Simulation summary

r²SCAN+rVV10 run on NaCuTiS3 in Cmcm, orthorhombic finished: unit cell volume = 424.3 Å³, number of atoms in the cell = 24
DFT (PBEsol) run on Cd2MgZn3Se6 in P1 finished: unit cell volume (Z = 1) = 297.2 Å³, volume per atom = 24.76 Å³